## Ti2MoNi [Fm-3m]
DFT (r2SCAN) results
compression modulus: 179 GPa

## Mn2CdBr6 [P-31m]
r²SCAN+U+rVV10 results
compression modulus: 22 GPa

## TaLaN2Te [P4mm]
PET-OMat-S (machine-learned potential) results
compression modulus: 106 GPa

## InK3O3 [C2/m]
DFT (r2SCAN) results
compression modulus: 37 GPa